Calculated properties

Task: estimate the PBEsol result for Na2Zn (space group I4/mcm).
Answer: C33 58.92 GPa, C44 8.58 GPa, directionally averaged bare plasma frequency 5.291 eV, intraband plasma energy for polarisation parallel to the basal plane 4.226 eV, c-axis Drude plasma frequency 6.947 eV and directionally averaged resistivity–mean free path product 15.05 10⁻¹⁶ Ω m²

Task: estimate the PBE result for zinc pyrosulfate (ZnS2O7) (space group C2).
Answer: ρ 3.17 g/cm^3, energy relative to the most stable decomposition products 35 meV per atom and E_coh per atom 4.16 eV atom⁻¹